First-principles data

hybrid DFT (HSE06) run on PtPdNiAl (Pmmm) finished: unit cell volume (4 atoms) = 54.95 Å³
PET-OMAD-S (machine-learned potential) run on InPbLi2 (P4/mmm, #123) finished: unit cell volume (4 atoms) = 80.81 Å³